First-principles data

| compound | space group | case | theory | remark | result |
|---|---|---|---|---|---|
| monoclinic CuMg<sub>2</sub>InSe<sub>4</sub> | Cm, No. 8 | - | HSE06 + spin-orbit coupling | - | Seebeck coefficient along the maximum-conductivity direction at zero doping and T = 600 K -316 uV/K; Seebeck coefficient along the maximum-conductivity direction at zero doping and T = 900 K -223 uV/K; undoped Seebeck coefficient along the second-best conducting direction at 600 K -778 uV/K; undoped Seebeck coefficient along the second-best conducting direction at 900 K -536 uV/K; thermoelectric power of the undoped crystal along its least conducting principal axis at 600 K -840 uV/K; thermoelectric power of the undoped crystal along its least conducting principal axis at 900 K -544 uV/K |
| orthorhombic BaZnSb<sub>2</sub>Te<sub>5</sub> | Cmcm, No. 63 | - | HSEsol | - | volume 37.9 A^3/atom |
| monoclinic Hf<sub>3</sub>O<sub>3</sub>N<sub>2</sub> | Cm, No. 8 | niobium-on-hafnium substitution, Wyckoff site 2a, x = 0.05, y = 0, z = 0.68 | HSE06 | - | (+/0) defect level above the top of the valence band 3.00 eV; (+/0) defect level below the bottom of the conduction band 1.43 eV; (0/-) defect level above the top of the valence band 3.43 eV; (0/-) defect level below the bottom of the conduction band 1.00 eV; (-/3-) defect level above the top of the valence band 4.18 eV; (-/3-) defect level below the bottom of the conduction band 0.25 eV |
| braggite PdPt<sub>3</sub>S<sub>4</sub> | - | - | r²SCAN | - | E<sub>hull</sub> 23 meV per atom; E<sub>coh</sub> 4.62 eV/atom; density 9.92 g/cm^3; spin-orbit-corrected formation energy per atom -0.481 eV/atom |
| monoclinic Ba<sub>2</sub>PdPH | P2<sub>1</sub>/m, No. 11 | - | r2SCAN+rVV10 | - | effective mass of electrons at an angle of 10° to the crystallographic c axis 0.52 m0; electron effective mass along b 0.77 m0; m<sub>e</sub>* at 10° from the (100) plane normal 0.85 m0 |
| tetragonal TiGa<sub>3</sub>(001) on top of cubic YN(100) | - | - | r2SCAN+rVV10 | this method failed a lab check: work of separation | separation work 1.45 J/m² |
| monoclinic La<sub>8</sub>AuAl<sub>2</sub> | C2/m, No. 12 | - | r²SCAN | - | ε<sub>2</sub>^inter(0.5 eV) 97; ε<sub>2</sub>^inter(0.75 eV) 62; ε<sub>2</sub>^inter(1 eV) 45; ε<sub>2</sub>^inter(1.25 eV) 39; ε<sub>2</sub>^inter(1.5 eV) 35; ε<sub>2</sub>^inter(2 eV) 24 |
| orthorhombic Ca<sub>3</sub>Rh<sub>2</sub>Si<sub>2</sub> | Pbcm, No. 57 | - | r²SCAN | - | plasma frequency 1.79 eV; root mean square (RMS) electron velocity on the Fermi surface 2.73 ×10⁵ m/s; interconnect figure of merit ρλ 47.4 ×10⁻¹⁶ Ω m²; ħω_p,min 0.85 eV; Drude plasma energy (maximum over directions) 2.26 eV; product of resistivity and electron mean free path along the most favourable axis 34.3 ×10⁻¹⁶ Ω m² |
| RuPt5 | C2/m | - | r²SCAN | - | g(E<sub>F</sub>) 1.40 per eV per atom |
| rhombohedral SrNi<sub>3</sub>Zn<sub>6</sub> | R3m, No. 160 | - | r²SCAN | - | ε<sub>2</sub>^inter(0.5 eV) 108; ε<sub>2</sub>^inter(0.75 eV) 65; ε<sub>2</sub>^inter(1 eV) 43; ε<sub>2</sub>^inter(1.25 eV) 33; ε<sub>2</sub>^inter(1.5 eV) 30; ε<sub>2</sub>^inter(2 eV) 17 |
| tetragonal BaSrCa<sub>2</sub>Au | P4/mmm, No. 123 | - | r²SCAN | - | normalized volume derivative of the magnetic moment, (V/M)(dM/dV) 0.14; bulk modulus 21.5 GPa |
| tetragonal Pt<sub>2</sub>PdGa | P4/mmm, No. 123 | - | WC | - | enthalpy of formation -0.40 eV/atom |
| rhombohedral CaZr(SO<sub>4</sub>)<sub>3</sub> | R3c, No. 161 | missing calcium atom, growth conditions giving the lowest defect formation energy | r2SCAN with HSE06 band edges | - | ΔH<sub>f</sub> (E<sub>F</sub> = E<sub>VBM</sub> + E<sub>g</sub>/2) 1.90 eV |
| rhombohedral bismuth(III) iodide | - | electron transport | HSE06 + spin-orbit coupling | - | maximum S²σ/τ at 300 K 6.0 ×10¹⁰ W/(m K² s); maximum S²σ/τ at 600 K 14 ×10¹⁰ W/(m K² s); maximum S²σ/τ at 900 K 19 ×10¹⁰ W/(m K² s) |
| SrGa2O4 | P21/m | (010) surface | r²SCAN | - | surface energy γ 0.77 J/m² |
| orthorhombic LiCuPu<sub>2</sub>O<sub>8</sub> | Cmmm, No. 65 | - | r2SCAN+U | - | Cu 3d PDOS per atom integrated over occupied states 9.2; occupied Cu 3d band center relative to the Fermi level -2.35 eV; Pu 6d PDOS per atom integrated over occupied states 1.5; occupied Pu 6d band center relative to the Fermi level -4.15 eV; Pu 5f PDOS per atom integrated over occupied states 4.7; occupied Pu 5f band center relative to the Fermi level -2.41 eV |
| monoclinic Mg<sub>3</sub>Hf<sub>2</sub>ZrN<sub>6</sub> | C2/m, No. 12 | T/K = 300 | r²SCAN | - | lattice thermal conductivity κ<sub>L</sub> of an individual 100 nm crystallite along the a axis 8.4 W/m-K; κ<sub>L</sub> along b in a single 100 nm grain 8.0 W/m-K; phonon thermal conductivity in the c direction inside one 100 nm grain 4.5 W/m-K |
| R-3m CuGaO2(01-12) on P-4m2 InGaAs2(100) [zincblende (110)], fit 2 | - | - | r2SCAN+rVV10 with HSE06 band edges | - | valence band step from InGaAs<sub>2</sub> to CuGaO<sub>2</sub> -0.791 eV; conduction band step from InGaAs<sub>2</sub> to CuGaO<sub>2</sub> 1.09 eV |
| triclinic MoGaAl | P1, No. 1 | - | r²SCAN | - | ε<sub>1</sub> at 633 nm 9.9; ε″(633 nm) 23 |
| orthorhombic K<sub>3</sub>NbSe<sub>4</sub> | Pnma, No. 62 | - | r2SCAN+rVV10 | - | volume 31.9 A^3/atom |
| tetragonal Ba<sub>2</sub>CuScO<sub>4</sub> | P4/mmm, No. 123 | T/K = 300 | r²SCAN | - | lattice thermal conductivity κ<sub>L</sub> of an individual 100 nm crystallite along the a axis 3.3 W/m-K; κ<sub>L</sub> along b in a single 100 nm grain 3.3 W/m-K; phonon thermal conductivity in the c direction inside one 100 nm grain 2.8 W/m-K |
| tetragonal ordered AlP<sub>0.5</sub>As<sub>0.5</sub> | I-42d, No. 122 | - | r²SCAN | - | volume 21.6 A^3/atom |
| hexagonal LiNbTe<sub>2</sub> | P6<sub>3</sub>/mmc, No. 194 | - | r²SCAN | without LO-TO splitting | highest-frequency Γ mode without LO–TO splitting 333 cm^-1 |
| monoclinic Ni<sub>2</sub>Bi<sub>3</sub>Te | C2/m, No. 12 | - | r²SCAN | - | enthalpy of formation 0.00 eV/atom |